First-principles data

* Cr1 Pt2 Rh5 in No. 139: r²SCAN+SOC magnetocrystalline anisotropy coefficient 1.96 MJ/m³, magnetocrystalline anisotropy energy 1.4 meV per magnetic atom, spin magnetization μ₀M 0.05 T
* VPd9Sb2 in P4/mmm: r²SCAN+SOC magnetocrystalline anisotropy coefficient 0.53 MJ/m³, magnetocrystalline anisotropy energy 0.62 meV per magnetic atom